First-principles data

We ran DFT-r2SCAN on Y16MnW7O48 (P1) (remark: the magnetic order is undecided) and found that its net moment is 1.00 μB/formula unit.
We ran r2SCAN+rVV10 on Zr(HPO4)F2 (P-1) and found that its net moment is 0.00 μB/formula unit.
When MnNiO2 (P4/mmm) is calculated with DFT-PBE (remark: not the ground state; doubtful), the net moment is 6.21 μB/formula unit.
When InMoO4(O2) (P21/c) is calculated with r2SCAN+rVV10, the net moment is 0.00 μB/formula unit.
We ran r2SCAN+rVV10 on Na2TcI6 (P-31m) and found that its net moment is 0.00 μB/formula unit.
We ran r2SCAN+rVV10 on CoVTe4 (P2/m) and found that its net moment is 0.00 μB/formula unit.
We ran DFT-r2SCAN on SrMg11Pd (C2/m) and found that its net moment is 0.00 μB/formula unit.
We ran DFT-r2SCAN on Pb2BeSi2O7 (P42/mnm) and found that its net moment is 0.00 μB/formula unit.
When PdFe2 (I4/mmm) is calculated with RPBE, the net moment is 5.98 μB/formula unit.
We ran DFT-r2SCAN on ZnPt3O4 (Cmmm) and found that its net moment is 0.00 μB/formula unit.
We ran DFT-r2SCAN on Sc3HfN4 (Pm-3m) and found that its net moment is 0.00 μB/formula unit.
We ran DFT-PBEsol on FeCoPtNi (R3m) (remark: another spin order may be lower) and found that its net moment is 5.33 μB/formula unit.
When HfTi3O8 (P-1) is calculated with r2SCAN+rVV10, the net moment is 0.00 μB/formula unit.
When Co3BSbO7 (Cm) is calculated with PBE+U, the net moment is 0.00 μB/formula unit.
We ran DFT-r2SCAN on 1T-TaSe2 and found that its net moment is 0.00 μB/formula unit.
We ran DFT-r2SCAN on Bi2O3 (Ama2) and found that its net moment is 0.00 μB/formula unit.
When AgCrVO3F3 (Pnma) is calculated with r2SCAN+U, the net moment is 0.00 μB/formula unit.
We ran r2SCAN+rVV10 on rock-salt EuSe (Fm-3m) and found that its net moment is 7.0 μB/formula unit.
We ran AM05 on kappa-Fe3AlC (Pm-3m) and found that its net moment is 1.70 μB/formula unit.
When Mg3Co2Mn2O8 (C2/m) is calculated with r2SCAN+U, the net moment is 2.00 μB/formula unit.
We ran DFT-HSE06 on MgAl2As2 (R-3m) and found that its net moment is 0.00 μB/formula unit.
We ran r2SCAN+rVV10 on CoPtNi2 (P2/m) (remark: another spin order may be lower) and found that its net moment is 3.85 μB/formula unit.
We ran r2SCAN+rVV10 on PbBiReO7 (R-3) and found that its net moment is 0.00 μB/formula unit.
We ran DFT-PBEsol on Ti3CdN (Pm-3m) and found that its net moment is 0.00 μB/formula unit.
When BaRh2P4 (I4/mmm) is calculated with DFT-r2SCAN, the net moment is 0.00 μB/formula unit.
When VSn2PtTe8 (P-3m1) is calculated with DFT (LDA) (remark: another spin order may be lower), the net moment is 1.53 μB/formula unit.
When Sc7Ni6Sb7 (R3) is calculated with DFT-PBE, the net moment is 0.00 μB/formula unit.
We ran DFT-r2SCAN on V3Mo (Fm-3m) and found that its net moment is 0.00 μB/formula unit.
We ran DFT-r2SCAN on Zr2MnCo2Ga (R-3m) (remark: the magnetic order is undecided) and found that its net moment is 0.50 μB/formula unit.
We ran r2SCAN+U on ZnFeO2 (P-4m2) and found that its net moment is 0.00 μB/formula unit.
We ran r2SCAN+U on Ca2VO4 (Cmce) (remark: the magnetic order is undecided) and found that its net moment is 0.00 μB/formula unit.
When MnNi3Zn2 (P-3m1) is calculated with HSE12 (remark: another spin order may be lower), the net moment is 5.78 μB/formula unit.